Calculated properties

Zr2TiN3 (P-3m1); r2SCAN meta-GGA; density: 6.71 g/cm³; energy above competing phases: 43 meV/atom; states at Fermi level: 0.35 per eV per atom
ErTaO4 (I4_1/amd); r2SCAN meta-GGA; density: 7.99 g/cm³; energy above competing phases: 157 meV/atom